Simulation summary

In₂La₆NO (space group Fm3̄m, #225) was studied in DFT-PBEsol (remark: doubtful), where its average DOS within approximately ±0.2 eV of the Fermi level equals 0.532 states/eV per atom.